crystal, space group, functional, result
KCsGeSe2S, "C2/m, monoclinic", r2SCAN+rVV10 shifted to the HSE06 gap, b-axis refractive index at 589 nm 2.12; RI at 589 nm (vibration direction 4° from a) 2.17; refractive index at 589 nm for light polarized nearly perpendicular to the ab plane 2.26
CuScSnTe3, Pnma, r2SCAN+rVV10 shifted to the HSE06 gap, refractive index na at 589 nm 5.61; b-axis refractive index at 589 nm 6.33; index of refraction along c at a wavelength of 589 nm 5.69
Rb3Lu(AsO4)2, P-3m1, r2SCAN shifted to the HSE06 gap, no(589 nm) 1.69; index of refraction along c at a wavelength of 589 nm 1.70
PbTlF3, "R3c, rhombohedral", r2SCAN shifted to the HSE06 gap + SOC, no(589 nm) 1.93; index of refraction along c at a wavelength of 589 nm 2.00
FrAs2, "C2/m, monoclinic", r2SCAN+rVV10 shifted to the HSE06 gap, RI at 589 nm (vibration direction 5° from a) 2.76; refractive index at 589 nm for light polarized nearly perpendicular to the ab plane 3.57; b-axis refractive index at 589 nm 3.59
Ru3Ba2O10, "C2/m, monoclinic", r2SCAN shifted to the HSE06 gap, refractive index at 589 nm for light polarized almost perpendicular to the bc plane 2.89; b-axis refractive index at 589 nm 3.26; n(589 nm) at 6° from c 4.11
CoCdLi2F6, "R3, rhombohedral", r2SCAN+U shifted to the HSE06 gap, no(589 nm) 1.53; index of refraction along c at a wavelength of 589 nm 1.52
LuHI2, P63/mmc, r2SCAN+rVV10 shifted to the HSE06 gap, no(589 nm) 2.46; index of refraction along c at a wavelength of 589 nm 2.42